clinokurchatovite (CaMgB2O5)
functional: r²SCAN
conduction-band effective mass along b: 0.48 m_e
electron mass 5° off the c-axis: 0.51 m_e
conduction-band effective mass 5° off the bc-plane normal: 0.61 m_e